First-principles data

With r2SCAN meta-GGA, we obtain for V3P in P42/n an energy above hull of 0.0 meV/atom, a cohesive energy of 5.09 eV/atom, a states at Fermi level of 0.64 per eV per atom, an unenhanced Sommerfeld coefficient of 6.08 mJ/(mol K²) and a density of 5.99 g/cm³.
With r2SCAN meta-GGA, we obtain for YRu₄P₃ in P4/mmm, tetragonal an energy above hull of 49 meV/atom, a cohesive energy of 5.81 eV/atom, a states at Fermi level of 0.53 per eV per atom, an unenhanced Sommerfeld coefficient of 10.00 mJ/(mol K²) and a density of 8.10 g/cm³.
Calculations on Sr₆RhAu₂N in P2₁/c, monoclinic with r2SCAN meta-GGA yield an energy above hull of 76 meV/atom, a cohesive energy of 3.31 eV/atom, a states at Fermi level of 0.48 per eV per atom, an unenhanced Sommerfeld coefficient of 11.3 mJ/(mol K²), a density of 5.73 g/cm³ and a formation energy with spin-orbit coupling of -0.521 eV/atom.
Calculations on Ca₂AgAu₂Zn in Ibam, orthorhombic with r2SCAN meta-GGA yield an energy above hull of 36 meV/atom, a cohesive energy of 3.14 eV/atom, a states at Fermi level of 0.49 per eV per atom, an unenhanced Sommerfeld coefficient of 6.90 mJ/(mol K²), a density of 8.05 g/cm³ and a formation energy with spin-orbit coupling of -0.592 eV/atom.
With r2SCAN+rVV10, we obtain for a-Si₀.₈₅B₀.₁₅O₀.₂N₁.₁₅ (remark: a learned potential made the glass) a vibrational entropy at 300 K of 1.187 k_B per atom and a zero-point energy of 115 meV/atom.
Calculations on TaRhCu2 in I4/mmm with PBEsol+DMFT yield an electronic heat capacity coefficient γ of 7.292 mJ/(mol K²).
With r2SCAN meta-GGA, we obtain for Ba₄Bi₃ZnO₁₂ in Im-3m, cubic an energy above hull of 0.0 meV/atom, a cohesive energy of 4.51 eV/atom, a states at Fermi level of 0.07 per eV per atom, an unenhanced Sommerfeld coefficient of 3.2 mJ/(mol K²), a density of 7.76 g/cm³ and a formation energy with spin-orbit coupling of -1.915 eV/atom.
Calculations on Ti4MnRu5 in P4/mmm with r2SCAN meta-GGA yield an energy above hull of 6 meV/atom, a cohesive energy of 6.03 eV/atom, a states at Fermi level of 0.35 per eV per atom, an unenhanced Sommerfeld coefficient of 8.3 mJ/(mol K²) and a density of 8.72 g/cm³.